formula  symmetry  functional  remark  result
AlSc5  No. 123  r2SCAN  -  net moment per formula unit 1.66 μB
SnCoRuMn  No. 216  N12  other calculations of this phase find no net moment  net magnetic moment 4.07 μB/formula unit
Ni2CoV2Si4  No. 156  PBEsol+SOC  another spin order may be lower  magnetic moment 1.38 μB per formula unit
Ba2YTaO6  I4/m  r2SCANh  -  magnetic moment 0.00 μB per formula unit
CrScO4  No. 63  MS-B86bl  another spin order may be lower  net magnetic moment 1.00 μB/formula unit
CoSnBr6  R-3  r2SCAN  another spin order may be lower  total spin moment 3.00 μB per formula unit
SnHgTl2S4  No. 121  r2SCAN+rVV10  -  magnetic moment 0.00 μB per formula unit
WHf4N4  No. 87  r2SCAN  -  net magnetic moment 0.00 μB per formula unit
CuFeSbAsO6  No. 146  r2SCAN  another spin order may be lower  total magnetic moment 3.0 μB/formula unit
Co5Pd2Pt2  No. 12  PBEsol  another spin order may be lower  net magnetic moment 10.40 μB/formula unit
Cs2HfTe3  C2/c  PBE  -  magnetic moment per formula unit 0.00 μB
platinum dioxide (PtO2)  No. 162  HSE06+D3  -  total spin moment 0.00 μB/formula unit
ZnRuYH6  No. 216  r2SCAN  the magnetic order is undecided  net magnetic moment 0.00 μB/formula unit
Zr7MnCs3Cl20  No. 167  r2SCAN+rVV10  -  net moment per formula unit 0.00 μB
NiCo2MnVTaSb3  No. 8  r2SCAN  -  total spin moment 6.00 μB/formula unit
UTlGeO5  No. 15  r2SCAN+U  -  magnetic moment 0.00 μB per formula unit
CuIrCo2Zr8  No. 21  r2SCAN  -  magnetic moment 0.41 μB per formula unit
Ti8PdSi2Bi4  No. 121  r2SCAN  -  magnetic moment 0.00 μB/formula unit
NiZn3S5  No. 36  r2SCAN+rVV10  -  total moment μ_tot 0.00 μB per formula unit
OsIrO4  No. 65  r2SCAN  -  magnetic moment 0.00 μB/formula unit
Y4Ni17Ru3  P-62m  r2SCAN  the magnetic order is undecided  net magnetic moment per f.u. 2.97 μ_B
ThCr2Si2-type Co2SrSi2  -  PBE  -  magnetic moment per formula unit 0.00 μB
Ga2Fe2S5  No. 164  r2SCAN+SOC  not the ground state  total magnetic moment 8.00 μB per formula unit
spinel Rh2MnO4  -  r2SCAN+U  -  magnetic moment 0.00 μB per formula unit